## barium magnesium gallium germanide (Ba2MgGa4Ge3) (space group P-4m2, tetragonal)
r2SCAN results
mean Bader basin volume (Ba): 26.9 Å³
mean Bader basin volume (Mg): 8.4 Å³
mean Bader basin volume (Ga): 24.0 Å³
mean Bader basin volume (Ge): 25.6 Å³

## Ba2PdSn6 intermetallic (space group P-3m1, trigonal)
r2SCAN results
mean Bader basin volume (Ba): 28.1 Å³
mean Bader basin volume (Pd): 22.8 Å³
mean Bader basin volume (Sn): 30.6 Å³

## Ba3Ga2Al2 (space group Immm)
r2SCAN results
mean Bader basin volume (Ba): 33.2 Å³
mean Bader basin volume (Ga): 42.9 Å³
mean Bader basin volume (Al): 25.6 Å³

## potassium cadmium zinc sulfide (K2CdZn2S4) (space group C2/m, monoclinic)
r2SCAN results
mean Bader basin volume (K): 21.3 Å³
mean Bader basin volume (Cd): 17.4 Å³
mean Bader basin volume (Zn): 12.8 Å³
mean Bader basin volume (S): 30.6 Å³

## Ti2NbZn intermetallic (space group P4/mmm, tetragonal)
r2SCAN results
mean Bader basin volume (Ti): 12.8 Å³
mean Bader basin volume (Nb): 21.9 Å³
mean Bader basin volume (Zn): 19.6 Å³

## barium copper gallium germanide (BaCu2GaGe) (space group P4/nmm, tetragonal)
r2SCAN results
mean Bader basin volume (Ba): 24.7 Å³
mean Bader basin volume (Cu): 17.0 Å³
mean Bader basin volume (Ga): 19.4 Å³
mean Bader basin volume (Ge): 22.4 Å³

## lithium beryllium fluoride (LiBeF3) (space group C2/c, monoclinic)
r2SCAN results
mean Bader basin volume (Li): 3.0 Å³
mean Bader basin volume (Be): 1.3 Å³
mean Bader basin volume (F): 13.7 Å³

## Rb2Y2Se3S (space group P3m1, trigonal)
r2SCAN+rVV10 results
mean Bader basin volume (Rb): 27.9 Å³
mean Bader basin volume (Y): 15.2 Å³
mean Bader basin volume (Se): 37.8 Å³
mean Bader basin volume (S): 34.5 Å³

## Tl5PS4Cl2 (space group Amm2)
r2SCAN+rVV10 results
mean Bader basin volume (Tl): 31.2 Å³
mean Bader basin volume (P): 10.4 Å³
mean Bader basin volume (S): 28.4 Å³
mean Bader basin volume (Cl): 29.6 Å³

## titanium niobium silicide (Ti2NbSi) (space group P4/mmm, tetragonal)
r2SCAN results
mean Bader basin volume (Ti): 11.3 Å³
mean Bader basin volume (Nb): 19.0 Å³
mean Bader basin volume (Si): 21.3 Å³

## strontium magnesium osmium oxide (SrMgOsO6) (space group P312, trigonal)
r2SCAN results
mean Bader basin volume (Sr): 17.7 Å³
mean Bader basin volume (Mg): 4.5 Å³
mean Bader basin volume (Os): 8.8 Å³
mean Bader basin volume (O): 15.4 Å³

## cesium thorium bromide (Cs3ThBr7) (space group Cm, monoclinic)
r2SCAN+rVV10 results
mean Bader basin volume (Cs): 39.4 Å³
mean Bader basin volume (Th): 21.1 Å³
mean Bader basin volume (Br): 41.7 Å³

## ScCuAl4 intermetallic (space group Cmcm, orthorhombic)
r2SCAN results
mean Bader basin volume (Sc): 12.3 Å³
mean Bader basin volume (Cu): 26.8 Å³
mean Bader basin volume (Al): 14.9 Å³

## Li2GeSiS4 (space group Pmn2_1, orthorhombic)
r2SCAN results
mean Bader basin volume (Li): 3.8 Å³
mean Bader basin volume (Ge): 20.5 Å³
mean Bader basin volume (Si): 5.8 Å³
mean Bader basin volume (S): 32.2 Å³

## thorium hafnium nitride (ThHf2N4) (space group Cmcm, orthorhombic)
r2SCAN results
mean Bader basin volume (Th): 17.3 Å³
mean Bader basin volume (Hf): 10.6 Å³
mean Bader basin volume (N): 13.6 Å³

## Mn2O3Br (space group Pnma)
r2SCAN+U results
mean Bader basin volume (Mn): 8.1 Å³
mean Bader basin volume (O): 12.7 Å³
mean Bader basin volume (Br): 27.7 Å³

## V5O4(BO3)2 (space group P21212)
r2SCAN+U results
mean Bader basin volume (V): 8.4 Å³
mean Bader basin volume (B): 1.5 Å³
mean Bader basin volume (O): 12.8 Å³

## Sr2PdGa7 intermetallic (space group P-4m2, tetragonal)
r2SCAN results
mean Bader basin volume (Sr): 19.0 Å³
mean Bader basin volume (Pd): 23.0 Å³
mean Bader basin volume (Ga): 20.6 Å³

## ordered Mg0.8Zn0.2Se (space group R3m, rhombohedral)
r2SCAN+rVV10 results
mean Bader basin volume (Mg): 6.7 Å³
mean Bader basin volume (Zn): 15.3 Å³
mean Bader basin volume (Se): 42.1 Å³

## yttrium tungsten carbide (Y3WC3) (space group Cmcm, orthorhombic)
r2SCAN results
mean Bader basin volume (Y): 14.9 Å³
mean Bader basin volume (W): 21.9 Å³
mean Bader basin volume (C): 18.0 Å³

## Hg6TiP4Cl7 (space group Pa-3)
r2SCAN results
mean Bader basin volume (Hg): 24.1 Å³
mean Bader basin volume (Ti): 9.4 Å³
mean Bader basin volume (P): 19.5 Å³
mean Bader basin volume (Cl): 26.5 Å³

## Sr2MgIr3Ga4 intermetallic (space group P-4m2, tetragonal)
r2SCAN results
mean Bader basin volume (Sr): 17.8 Å³
mean Bader basin volume (Mg): 6.5 Å³
mean Bader basin volume (Ir): 28.1 Å³
mean Bader basin volume (Ga): 17.8 Å³

## Cs4Pr6C2I13 (space group I4_1/amd, tetragonal)
r2SCAN+rVV10 results
mean Bader basin volume (Cs): 44.3 Å³
mean Bader basin volume (Pr): 22.6 Å³
mean Bader basin volume (C): 15.9 Å³
mean Bader basin volume (I): 51.7 Å³

## IrTeSe2 (space group P1)
r2SCAN results
mean Bader basin volume (Ir): 19.7 Å³
mean Bader basin volume (Te): 27.9 Å³
mean Bader basin volume (Se): 25.0 Å³

## TiCrCo (space group Imma)
r2SCAN results
mean Bader basin volume (Ti): 10.5 Å³
mean Bader basin volume (Cr): 13.2 Å³
mean Bader basin volume (Co): 15.2 Å³

## Mg2PdIn5 intermetallic (space group Cmcm, orthorhombic)
r2SCAN results
mean Bader basin volume (Mg): 7.3 Å³
mean Bader basin volume (Pd): 28.3 Å³
mean Bader basin volume (In): 27.2 Å³

## AlSiS3 (space group P-31m)
r2SCAN+rVV10 results
mean Bader basin volume (Al): 5.0 Å³
mean Bader basin volume (Si): 6.7 Å³
mean Bader basin volume (S): 28.3 Å³

## LaMgCoGa2 intermetallic (space group P4/mmm, tetragonal)
r2SCAN results
mean Bader basin volume (La): 25.6 Å³
mean Bader basin volume (Mg): 7.9 Å³
mean Bader basin volume (Co): 21.7 Å³
mean Bader basin volume (Ga): 22.5 Å³

## CsLiOsH6 (space group Cm)
r2SCAN results
mean Bader basin volume (Cs): 35.6 Å³
mean Bader basin volume (Li): 3.6 Å³
mean Bader basin volume (Os): 19.2 Å³
mean Bader basin volume (H): 8.9 Å³

## PdPt2Cu9 intermetallic (space group P4/mmm, tetragonal)
r2SCAN results
mean Bader basin volume (Pd): 15.6 Å³
mean Bader basin volume (Pt): 17.7 Å³
mean Bader basin volume (Cu): 11.0 Å³

## C10H16ClNO4 (space group P2_1/m, monoclinic)
r2SCAN+rVV10 results
mean Bader basin volume (C): 10.0 Å³
mean Bader basin volume (H): 6.1 Å³
mean Bader basin volume (O): 15.8 Å³
mean Bader basin volume (N): 12.2 Å³
mean Bader basin volume (Cl): 5.3 Å³

## LaAu2InAl (space group P4/nmm)
r2SCAN results
mean Bader basin volume (La): 22.9 Å³
mean Bader basin volume (Au): 29.4 Å³
mean Bader basin volume (In): 21.6 Å³
mean Bader basin volume (Al): 8.5 Å³